{"formula": "hexagonal lutetium telluride (LuTe)", "sg": "P6₃/mmc", "xc": "MACE-MPA-0 (machine-learned potential)", "unit-cell volume (Z = 4) [Å³]": 222.7, "volume per atom [Å³]": 27.84}
{"formula": "CsCl-type MgTl", "xc": "r2SCAN", "cell volume (2 atoms) [Å³]": 47.76}
{"formula": "La2SnO5", "sg": "Pna21", "xc": "r²SCAN+rVV10", "cell volume V (32 atoms) [Å³]": 457.3}
{"formula": "triclinic TiNb₄V intermetallic", "sg": "P1̄", "xc": "r2SCAN", "unit-cell volume [Å³]": 103.7, "number of formula units Z": 1}
{"formula": "Lu3Ni2Ga4", "sg": "Pnma", "xc": "r2SCAN", "cell volume (Z = 4) [Å³]": 631.8}
{"formula": "TiSi", "sg": "Pm-3m", "xc": "LDA", "cell volume V [Å³]": 28.79, "number of atoms in the cell": 2}
{"formula": "tetragonal calcium aluminum niobium oxide (Ca₂AlNbO₆)", "sg": "I4/m", "xc": "r2SCAN", "unit cell volume [Å³]": 221.8, "number of formula units Z": 2}
{"formula": "half-Heusler LiMgP", "sg": "F4̄3m", "xc": "r²SCAN+rVV10", "unit cell volume [Å³]": 213.5, "number of formula units Z": 4}
{"formula": "tetragonal TaCo₂Cu intermetallic", "sg": "I4/mmm", "xc": "r2SCAN", "volume of the unit cell (Z = 2) [Å³]": 100.4}
{"formula": "CuAl2-type Zr₂Rh", "xc": "r2SCAN", "unit cell volume [Å³]": 238.5, "number of atoms in the cell": 12}
{"formula": "cubic Ti₃O₃N", "sg": "Pm3̄m", "xc": "r²SCAN+rVV10", "conventional cell volume [Å³]": 69.09, "number of atoms in the cell": 7}
{"formula": "BaNCSCl", "sg": "P21/m", "xc": "PET-OMAD-S+D3(BJ) (machine-learned potential)", "unit cell volume [Å³]": 216.2, "number of atoms in the cell": 10, "volume per atom [Å³]": 21.62}
{"formula": "RbGaC2O6", "sg": "R-3", "xc": "r²SCAN+D3(BJ)", "conventional cell volume (hexagonal axes) [Å³]": 376.2, "number of atoms in the cell": 30, "volume per atom [Å³]": 12.54}
{"formula": "rhombohedral barium palladium hydride (BaPdH₂)", "sg": "R3̄m", "xc": "BEEF-vdW", "volume of the conventional unit cell (hexagonal axes, Z = 3) [Å³]": 253.1, "volume per atom [Å³]": 21.09}
{"formula": "orthorhombic Ti₅TaC₂N₄", "sg": "Cmmm", "xc": "r2SCAN", "unit cell volume [Å³]": 237.6, "number of formula units Z": 2, "volume per atom [Å³]": 9.900}
{"formula": "D019 Fe3Sn", "sg": "P63/mmc", "xc": "r2SCAN", "cell volume V [Å³]": 113.4, "number of atoms in the cell": 8, "volume per atom [Å³]": 14.17}
{"formula": "rhombohedral barium manganese titanium oxide (BaMn₃Ti₁₈O₃₈)", "sg": "R3̄", "xc": "r²SCAN+U", "unit cell volume (hexagonal axes, Z = 3) [Å³]": 1980}
{"formula": "rocksalt LiBr", "xc": "PBEsol", "unit-cell volume (8 atoms) [Å³]": 158.3, "volume per atom [Å³]": 19.79}
{"formula": "Mg4ZnO5", "sg": "C2/m", "xc": "vdW-DF3-opt2", "cell volume [Å³]": 190.2, "number of formula units Z": 2, "volume per atom [Å³]": 9.510}
{"formula": "chalcopyrite AgFeSe₂", "xc": "r²SCAN0", "cell volume [Å³]": 392.3, "number of formula units Z": 4, "volume per atom [Å³]": 24.52}
{"formula": "orthorhombic FePt₂Ni intermetallic", "sg": "Pmmm", "xc": "EAM (force field)", "cell volume V [Å³]": 50.87, "number of formula units Z": 1}
{"formula": "defect chalcopyrite HgGa₂Se₄", "sg": "I4̄", "xc": "MACE-MPA-0 (machine-learned potential)", "unit cell volume (14 atoms) [Å³]": 383.9}
{"formula": "monoclinic rubidium potassium zirconium oxide (RbKZrO₃)", "sg": "C2/m", "xc": "r²SCAN+rVV10", "unit cell volume [Å³]": 383.0, "number of atoms in the cell": 24}
{"formula": "IrRhPt10", "sg": "C2/m", "xc": "PET-MAD-S 1.6 (machine-learned potential)", "volume of the conventional unit cell [Å³]": 363.6, "number of atoms in the cell": 24}
{"formula": "orthorhombic barium lanthanum indium selenide (BaLa₂In₂Se₇)", "sg": "Pbam", "xc": "optB88-vdW", "cell volume [Å³]": 672.7, "number of atoms in the cell": 24}
{"formula": "tetragonal dysprosium manganese phosphide (DyMn₄P₂)", "sg": "P4₂/mnm", "xc": "PBE", "volume of the conventional unit cell (Z = 2) [Å³]": 181.4}
{"formula": "cubic lutetium gallium nitride (Lu₃GaN)", "sg": "Pm3̄m", "xc": "SevenNet-0 (machine-learned potential)", "conventional cell volume (Z = 1) [Å³]": 97.99}
{"formula": "2H-Ge", "xc": "PBEsol", "unit cell volume [Å³]": 91.76, "number of atoms in the cell": 4}
{"formula": "triclinic Na₃Mn₅Ge₆O₂₀", "sg": "P1̄", "xc": "r²SCAN+U", "cell volume V [Å³]": 814.0, "number of formula units Z": 2}
{"formula": "Lu3O4", "sg": "Fd-3m", "xc": "r2SCAN", "cell volume V (Z = 8) [Å³]": 815.4}
{"formula": "cubic indium sulfide (In₃S₄)", "sg": "Fd3̄m", "xc": "r²SCAN+rVV10", "volume of the unit cell [Å³]": 1331, "number of formula units Z": 8, "volume per atom [Å³]": 23.77}
{"formula": "orthorhombic neptunium americium oxide (NpAmO₃)", "sg": "Pnma", "xc": "r²SCAN+U", "unit cell volume (20 atoms) [Å³]": 314.2, "volume per atom [Å³]": 15.71}